Calculated properties

## Sr6BiFe(BO3)6 (#148), (31-42) slab, outermost layer 2 O, subsurface O, from the bulk band edges
HSE06 results
surface ionization potential: 5.99 eV

## MgFeSn2O6 (P1), (1-11) surface, ending in O over 2 O, from the bulk band edges
HSE06 results
surface ionization potential: 6.17 eV

## Hf2(CN2)N2 (#164), (01-11) slab, outermost layer N, subsurface N and Hf2C, from the bulk band edges
r2SCAN results
surface ionization potential: 5.79 eV

## TiV2O4 (#227), (100) slab, outermost layer V2O4, subsurface Ti, from the bulk band edges
HSE06 results
surface ionization potential: 4.01 eV

## GaSe2 (#2), (010) slab
r2SCAN+rVV10 results
surface ionization potential: 4.92 eV

## CuNiF4 (#14), (010) slab, outermost layer 2 F, subsurface CuNi, from the bulk band edges
HSE06 results
surface ionization potential: 9.26 eV

## monoclinic Ca2Nb2O7, (100) slab, outermost layer O, subsurface Nb, O and NbO, from the bulk band edges
r2SCAN results
surface ionization potential: 6.66 eV

## C6H2Cl4InN2S4 (#63), (001) slab, outermost layer 0.5 Cl (out of S2Cl), subsurface a half layer of InCl2, N, S2Cl0.5 (out of S2Cl), 2 C, C2H2, 2 C and S2Cl, from the bulk band edges
r2SCAN+rVV10 results
surface ionization potential: 6.62 eV

## SrSnAs2 (I4/mcm), (110) surface
r2SCAN+rVV10 results
surface ionization potential: 2.73 eV

## CdAlSiP3 (#4), (101) slab
r2SCAN+rVV10 results
surface ionization potential: 5.56 eV

## Cu4P3Se4 (#2), (011) slab, outermost layer Se, subsurface Cu, from the bulk band edges
r2SCAN results
surface ionization potential: 4.92 eV

## P3N5 (#14), (100) slab
r2SCAN results
surface ionization potential: 6.67 eV